Simulation summary

| Compound | Symmetry | Functional | Remark | Total magnetization per formula unit [μB] |
|---|---|---|---|---|
| K2NiF4-type Ba2PbO4 | - | r²SCAN+rVV10 | - | 0.00 |
| trigonal U3O8 | P-31m, no. 162 | DFT-HSE06 | another spin order may be lower | 2.00 |
| hexagonal UPd2Al3 | P6/mmm, no. 191 | WC | not the ground state | 2.12 |
| tetragonal Cs2TlIn2 | I4/mmm, no. 139 | r²SCAN+rVV10 | - | 0.00 |
| Ru3CoAgAl4 | Fmm2 | DFT-r2SCAN | another spin order may be lower | 2.77 |
| monoclinic Pd6Mn5Fe | C2/m, no. 12 | DFT-HSE06 | not the ground state | 27.30 |
| orthorhombic Sr2(VO)3(SeO3)5 | Pnma, no. 62 | RPBE | it relaxed far from the starting structure; in its own antiferromagnetic order | 0.00 |
| tetragonal IrWO5 | I4mm, no. 107 | OFR2 | another spin order may be lower | 2.14 |